Compound	Space group	Case	Method	Remark	Result
MgZn4Ga5	C2/m	-	r2SCAN meta-GGA	-	EFG tensor eigenvalue V$_{zz}$ for Mg 1.14 ×10²¹ V/m²; (V$_{xx}$ − V$_{yy}$)/V$_{zz}$ at the Mg site 0.20; magnitude of e²qQ/h at the Mg site 5.46 MHz; position of the highest-frequency peak in the magnesium NQR spectrum 1.63 MHz
orthorhombic bismuth metasilicate	Cmc2$_{1}$, orthorhombic	-	r2SCAN+rVV10	-	electron density-of-states effective mass 1.11 m₀; DOS effective mass m$_{d}$* for holes 2.33 m₀; minimum energy separation to the next conduction band for states near the CBM 0.96 eV; lightest principal electron mass 0.39 m₀; m*$_{e}$ along the heaviest axis 6.50 m₀; splitting between the spin-up and spin-down conduction band minima 0.00 eV
ScHfFeCu	P4mm, tetragonal	-	r2SCAN meta-GGA	-	volume 16.4 Å³ per atom
C2H8CdCl2N4S2	Pmn21	-	HSE06 hybrid DFT	-	calculated minimum direct band gap 4.84 eV; calculated electronic band gap E$_{g}$ with SOC included 4.63 eV
CuAu-ordered Ga2AsP	P-4m2	P vacancy	DD-RSH-CAM	further charges may be stable	(3+/+) level relative to the valence band maximum 0.09 eV; (3+/+) level's depth below the conduction band minimum 1.81 eV; (+/−) level relative to the valence band maximum 1.02 eV; (+/−) level's depth below the conduction band minimum 0.88 eV; (−/2−) level relative to the valence band maximum 1.84 eV; (−/2−) level's depth below the conduction band minimum 0.06 eV
ZrAuAl	P63/mmc	-	r2SCAN meta-GGA	-	lowest zone-centre optic mode frequency (negative when imaginary) -105.8 cm⁻¹
wurtz-kesterite Ag$_{2}$CdSnS$_{4}$	-	Sb-for-Sn substitution (SbSn)	r2SCAN+rVV10 with HSE06 band edges	further charges may be stable	free-to-bound emission linewidth at 300 K (hole capture in charge state -1) 0.38 eV
SrPtCl$_{6}$	R$\bar{3}$m, rhombohedral	-	rVV10	doubtful	electron effective mass 0.42 m₀
BaNiCo$_{2}$Cl$_{8}$	P$\bar{3}$, trigonal	-	r2SCAN+U	-	energy above the convex hull 60 meV per atom; ρ$_{calc}$ 3.46 g/cm3
SrH$_{2}$Cl$_{2}$	C2/m, monoclinic	-	r2SCAN+rVV10	-	1s orbital population per H atom (occupied states) 1.0; centroid of the occupied H 1s PDOS (E$_{VBM}$ = 0) -3.04 eV; 3p orbital population per Cl atom (occupied states) 5.8; centroid of the occupied Cl 3p PDOS (E$_{VBM}$ = 0) -0.80 eV
Rh2Ga2Ge	P-3m1	neutral Ge vacancy, 30-atom cell	HSE06 hybrid DFT	-	N(E) within ~0.4 eV of E$_{F}$ 0.422 states/eV per atom
Pt$_{4}$Cu$_{15}$Au	P4/mmm, tetragonal	-	r2SCAN meta-GGA	-	imaginary part of the interband dielectric function at 3 eV 9.9; imaginary part of the interband dielectric function at 5 eV 5.0
InZrTe	P4/nmm, tetragonal	-	DFT (PBEsol)	-	lowest zone-centre optic mode frequency (negative when imaginary) 46.42 cm⁻¹
chromium antimony triselenide (0 0 1)	Pnma, orthorhombic	outermost layer Se, subsurface Sb	r2SCAN+rVV10	-	tensile surface stress τ averaged over in-plane directions 0.3 N/m
Zr10Ga3Bi3	P-62m	-	r2SCAN meta-GGA	-	worst-axis resistivity scaling figure of merit ρ$_{0}$ × λ 34.9 ×10⁻¹⁶ Ω m²
CsScAu$_{2}$Sb$_{2}$ (0001)	P6$_{3}$/mmc, hexagonal	alternate slab termination	r2SCAN meta-GGA	-	specific surface energy 0.50 J/m2
BeZnGe$_{2}$As$_{4}$	I$\bar{4}$2m, tetragonal	-	r2SCAN meta-GGA	-	1D u$_{rms}$(Be) at 298 K 0.095 Å; 1D u$_{rms}$(Zn) at 298 K 0.097 Å; 1D u$_{rms}$(Ge) at 298 K 0.083 Å; 1D u$_{rms}$(As) at 298 K 0.082 Å
CaAl$_{2}$As$_{2}$	R$\bar{3}$m, rhombohedral	neutral Ca vacancy (VCa), supercell of 65 atoms	DFT-LDA	-	calculated E$_{gap}$ (HOMO-LUMO) 0.000 eV
Ruddlesden-Popper Sr$_{3}$Fe$_{2}$O$_{7}$	-	-	DFT (PBEsol)	-	resistivity ρ$_{a}$ at T = 300 K 30 μΩ·cm; resistivity parallel to c at 300 K 5300 μΩ·cm
AcAgTeSe	R$\bar{3}$m, rhombohedral	-	r2SCAN+rVV10	-	formation energy from the elements -1.38 eV atom⁻¹
Ag$_{2}$MgP$_{2}$S$_{6}$	C2/c, monoclinic	-	r2SCAN meta-GGA	-	G-modulus 15.1 GPa; elastic modulus (E) 39.1 GPa; Poisson coefficient 0.29; ρ$_{calc}$ 3.46 g/cm3; inverse volume compressibility 21.3 GPa; universal elastic anisotropy (A$_{U}$) 6.5
C2N2O6S2	C2/c	at 6 GPa	r2SCAN+D4+SOC	-	electron effective mass 2.74 m₀
La$_{4}$N$_{2}$Se$_{3}$	C2/c, monoclinic	-	r2SCAN+rVV10 shifted to the HSE06 gap	-	long-wavelength refractive index 2.57; electronic dielectric constant 6.62; index of refraction at 589 nm 2.77; birefringence Δn at long wavelengths 0.062; refractive-index anisotropy at 589 nm 0.091; direct absorption onset at α = 1 μm⁻¹ 2.56 eV
CaFeOTe	P2$_{1}$/m, monoclinic	+2% equibiaxial strain in (001)	r2SCAN meta-GGA	-	magnetic moment 0.00 μB/atom